| Compound | Space group | Case | Method | Result |
|---|---|---|---|---|
| C6H8I4Hg2N2 | No. 2 | at 2 GPa | r2SCAN+D3(BJ) | longest distance from C to its first shell of neighbours 1.479 Å; change in volume -12.12 % |
| CH3Cl3Sn | No. 62 | at 6 GPa | r2SCAN+D3(BJ) | longest distance from C to its first shell of neighbours 1.081 Å; change in volume -24.75 % |
| C14H18Br2At2N2 | No. 2 | - | r²SCAN | longest distance from C to its first shell of neighbours 1.490 Å |
| C9H8BrNO | No. 2 | at 8 GPa | r2SCAN+D3(BJ) | longest distance from C to its first shell of neighbours 1.488 Å; change in volume -21.99 % |